Calculations on LuTiAl6 [P-6m2] with DFT-HSE06 yield a conventional cell volume (8 atoms) of 135.8 Å³ and a volume per atom of 16.98 Å³.

With DFT-r2SCAN, we obtain for eta-TiNi3 [P63/mmc] a cell volume of 183.4 Å³, a number of formula units Z of 4 and a volume per atom of 11.46 Å³.

Calculations on TaMoRu2Co2 [Imm2] with DFT-PBEsol yield a cell volume of 160.6 Å³ and a number of atoms in the cell of 12.

With DFT-PBEsol, we obtain for fcc indium a cell volume of 102.7 Å³ and a number of atoms in the cell of 4.